DFT-PBE gives the Cs-Tl-Bi compound Cs3Tl3Bi2 [Cmcm] a unit cell volume of 1666 Å³, a number of atoms in the cell of 32 and a volume per atom of 52.06 Å³.

DFT (r2SCAN) predicts that Zn2PCl [I-42d] has a unit cell volume (16 atoms) of 350.1 Å³.

DFT (r2SCAN) gives the Co-Al compound Co2Al3 [P-3m1] a cell volume V (5 atoms) of 66.58 Å³ and a volume per atom of 13.32 Å³.

DFT (r2SCAN) predicts that zinc-blende cobalt mononitride has a volume of the unit cell of 74.85 Å³, a number of atoms in the cell of 8 and a volume per atom of 9.356 Å³.

PET-OMat-S+D3(BJ) (machine-learned potential) predicts that Cd5Zn2STe6 [Cm] has a conventional cell volume (28 atoms) of 873.3 Å³.

r2SCAN+rVV10 gives LiPaO3 [I41/amd] a cell volume V of 449.2 Å³, a number of atoms in the cell of 40 and a volume per atom of 11.23 Å³.

MACE-MPA-0 (machine-learned potential) gives the Pt-Ir-Ni-Al compound PtIrNi2Al4 [Amm2] a unit-cell volume (Z = 2) of 210.6 Å³.

DFT-PBE predicts that CuFeP [P-62m] has a unit cell volume of 107.9 Å³ and a number of formula units Z of 3.